Computed values

Crystal  Symmetry  Theory  Remark  Cell volume V (10 atoms) [Å³]
NdPt2Si2  I4/mmm  r2SCAN  doubtful: the cell isn't fully relaxed  177.4